r2SCAN meta-GGA predicts that PuNi5 in P6/mmm has a plasmonic quality −ε1/ε2 at 633 nm of 0.18, a sunlight absorbed by an opaque piece of 34 %, a daylight through a 10 nm film of 17 % and a width of hyperbolic range of 0.00 eV.

r2SCAN+rVV10 predicts that Cs2InSbI6 in R-3 has a plasmonic quality −ε1/ε2 at 633 nm of 0.14, a sunlight absorbed by an opaque piece of 66 %, a daylight through a 10 nm film of 66 %, a width of hyperbolic range of 0.00 eV and a mean interband ε2 from 800 to 2500 nm of 8.3.

r2SCAN+rVV10 gives hexagonal Sb2Te in P-3m1 a plasmonic quality −ε1/ε2 at 633 nm of 0.22, a sunlight absorbed by an opaque piece of 31 %, a daylight through a 10 nm film of 9 %, a width of hyperbolic range of 0.00 eV and a mean interband ε2 from 800 to 2500 nm of 49.